r²SCAN+U gives Os2FeSrBa4O12 (C2/m) a shear modulus of 35 GPa and a Young's modulus of 92 GPa. G₀W₀@r²SCAN gives AuCu3-type Ga3Sc a lifetime of electrons at 2 eV by G0W0 of 11.9 fs, an inelastic mean free path of electrons at 2 eV by G0W0 of 6.5 nm, an inelastic mean free path of electrons at 5 eV by G0W0 of 1.3 nm, a lifetime of holes at 2 eV by G0W0 of 10.5 fs and an inelastic mean free path of holes at 2 eV by G0W0 of 9.5 nm. r²SCAN gives Y2Ni2SiC (Immm) a shear modulus of 49.8 GPa, a Young's modulus of 132 GPa, a Poisson ratio of 0.33, a density of 5.60 g/cm³, a hydrostatic bulk modulus of 125 GPa and a universal anisotropy index of 2.0. r²SCAN predicts that Ga2Ge2O7 (P21/c) has a highest polar longitudinal frequency of 1079 cm-1. r²SCAN+U predicts that Fe2O5P (C2/c) has a calculated band gap of 0.45 eV. PBEsol gives CdHgZn2Se4 (Pm) a lattice constant a of 5.873 Å, a lattice constant b of 4.134 Å, a lattice constant c of 8.334 Å, a density of 6.235 g/cm³, a mean distance to the nearest neighbour of 2.488 Å and a β of the conventional cell of 90.06 °. r²SCAN gives CuCaBa2Sb2F14 (C2/c) a calculated band gap of 2.09 eV. r²SCAN+rVV10 predicts that the (0 1 3) surface plane of Y3C (Immm) (top layer half a layer of Y, then Y and C) has a surface energy of 1.27 J/m2. r²SCAN gives Ga4Rh2ScY (Amm2) a colour CIELAB (L*) of 76, a colour CIELAB (a*) of 6, a colour CIELAB (b*) of 3 and a colour CIELAB (C*) of 6. r²SCAN+rVV10 predicts that melt-quenched amorphous Al0.37Si0.34La0.29O1.67 (remark: a learned potential made the glass; this method failed its lab check; its conductivities tend to be low) has a Allen-Feldman thermal conductivity at 300 K of 0.772 W/(m K) and a thermal diffusivity at 300 K of 0.366 mm²/s. r²SCAN+SOC predicts that positive charge carriers (holes) in LaHBr2 (P63/mmc) has a Seebeck coefficient at 600 K (doping 1e+18 per cm³) of 767 μV/K, a Seebeck coefficient at 600 K (doping 1e+19 per cm³) of 569 μV/K, a Seebeck coefficient at 600 K (doping 1e+20 per cm³) of 371 μV/K and a Seebeck coefficient at 600 K (doping 1e+21 per cm³) of 175 μV/K. HSE06 predicts that Cs12O3Cl5 (P-62m) has a calculated band gap of 0.00 eV. r²SCAN predicts that orthorhombic CoP has a mean phonon frequency (Co) of 222 cm-1 and a mean phonon frequency (P) of 327 cm-1. r²SCAN+SOC gives CrCoS3 (P21/m) a magnetic anisotropy constant of 0.020 MJ/m³, a magnetic anisotropy energy of 0.010 meV per magnetic atom and a spin magnetisation of 0.43 T. r²SCAN gives Cr8Ta3Ti (P3m1) a unscreened plasma energy of free electrons of 3.03 eV, a lowest plasmon of 10.18 eV, a sunlight absorbed by an opaque piece of 38 %, a daylight through a 10 nm film of 10 %, a width of hyperbolic range of 0.00 eV and a mean interband ε2 from 800 to 2500 nm of 46. r²SCAN+rVV10 gives R-3m CaCN2(01-12) on P42/mnm TiO2(110) a work of separation of 0.69 J/m², a shortest distance across of 1.98 Å and an interface dipole of -0.81 eV. r²SCAN gives In2Sr8Ba (C2/m) a nearest neighbours (Sr–In) of 3.46 Å and a nearest neighbours (Ba–Sr) of 4.19 Å. optB88-vdW gives AgRh2Ca2 (Immm) a calculated band gap of 0.00 eV. PET-MAD-S 1.6 (machine-learned potential) gives In2Al2PBi3 (P3m1) a bulk modulus of 45 GPa. r²SCAN predicts that Au2F (C2) has a colour CIELAB (L*) of 68, a colour CIELAB (a*) of 3, a colour CIELAB (b*) of 7 and a colour CIELAB (C*) of 8. r²SCAN+rVV10 predicts that AlS (P63/mmc) has a bulk modulus of 35 GPa. When GaAs (F-43m) is measured, the band gap is 1.43 eV (zincblende). PBE0 gives zinc-blende GaAs a calculated widest gap near the Fermi level of 2.011 eV and a calculated gap between filled and empty levels of 2.011 eV. r²SCAN gives Pt3SrGe2 (P63/mmc) a states at the Fermi level per eV per atom of its element (Sr 4d) of 0.31, a states at the Fermi level per eV per atom of its element (Pt 5d) of 0.30, a states at the Fermi level per eV per atom of its element (Ge 4s) of 0.046 and a states at the Fermi level per eV per atom of its element (Ge 4p) of 0.34. When ZnCu2GeS4 (orthorhombic, Pmn21) is measured, the density is 4.35 g/cm³. r²SCAN+rVV10 gives ZnCu2GeS4 (Pc) a density of 4.46 g/cm³, an energy above competing phases of -3 meV/atom and a cohesive energy of 3.85 eV/atom.